When Ni3Pt4Ga in I4/mmm is calculated with DFT-r2SCAN, the net spin moment is 0.42 μB per atom.

When a sheet of Mn2SSe2 (two layers, parallel, Se over S) is calculated with rVV10, the net spin moment is 1.54 μB per atom.

When rhombohedral Ta<sub>12</sub>C<sub>7</sub>N in R3, No. 146 is calculated with DFT-r2SCAN, the net spin moment is 0.00 μB per atom.

We ran r²SCAN+U+rVV10 on triclinic MoPbLi<sub>2</sub>Cl<sub>8</sub> in P-1, No. 2 and found that its net spin moment is 0.00 μB per atom.

When orthorhombic Fe<sub>4</sub>LuGe<sub>2</sub> in Pnnm, No. 58 is calculated with DFT-r2SCAN, the net spin moment is 1.37 μB per atom.

When trigonal RuSrTeO<sub>6</sub> in P312, No. 149 is calculated with mBEEF, the net spin moment is 0.22 μB per atom.

When Li4CoFe3(PO4)4 in Pm is calculated with r²SCAN+U, the net spin moment is 0.04 μB per atom.

We ran DFT-r2SCAN on CsCu3Se3 in Pm-3n and found that its net spin moment is 0.00 μB per atom.